Calculated properties

- HoRh$_6$Ge$_4$ (P$\bar{6}$m2, hexagonal): r²SCAN unit cell volume (11 atoms) 168.3 Å³, volume per atom 15.30 Å³
- Ni$_2$InSi$_2$ (I4/mmm, tetragonal): r2SCAN+rVV10 unit cell volume (10 atoms) 145.5 Å³
- VAu2 (Immm): PET-OMat-S (machine-learned potential) (remark: not the ground state; doubtful: it relaxed to a cell whose proportions differ from the given one's by over 8%) unit cell volume 100.5 Å³, number of atoms in the cell 6
- Sc$_3$TiIn$_4$ (I4/mmm, tetragonal): HSE06 unit cell volume 346.2 Å³, number of formula units Z 2
- Cu2ScAlS4 (I-42m, No. 121): r²SCAN unit cell volume (Z = 2) 312.6 Å³
- K$_2$YHfS$_4$ (P2/m, monoclinic): r²SCAN unit cell volume 190.7 Å³, number of atoms in the cell 8, volume per atom 23.84 Å³
- InGa7Se5S3 (P3m1): rev-vdW-DF2 unit cell volume 388.6 Å³, number of atoms in the cell 16
- LiPdGaF$_6$ (P$\bar{3}$1c, trigonal): r²SCAN unit cell volume 203.7 Å³, number of formula units Z 2
- HfV$_3$B$_8$ (P6/mmm, hexagonal): r2SCAN+D3(BJ) unit cell volume 97.95 Å³, number of atoms in the cell 12
- Pd$_2$PtAu (P4/mmm, tetragonal): N12 unit cell volume (4 atoms) 61.89 Å³, volume per atom 15.47 Å³
- PbGaAlTe$_4$ (P4/nbm, tetragonal): r²SCAN unit cell volume 458.2 Å³, number of atoms in the cell 14
- YCrNbO$_7$ (P$\bar{1}$, triclinic): r2SCAN+rVV10 unit cell volume 282.4 Å³, number of formula units Z 2
- CuAu3 (Pm-3m): PBE unit cell volume (Z = 1) 67.12 Å³, volume per atom 16.78 Å³
- Sr$_4$Ta$_3$NbO$_{14}$ (Amm2, orthorhombic): PBEsol unit cell volume 612.3 Å³, number of atoms in the cell 44, volume per atom 13.92 Å³
- Na$_3$LiTi$_2$O$_6$ (C2/c, monoclinic): HSE06 unit cell volume 496.3 Å³, number of formula units Z 4
- CsZnBiBr6 (P312): PBEsol unit cell volume (9 atoms) 348.1 Å³, volume per atom 38.68 Å³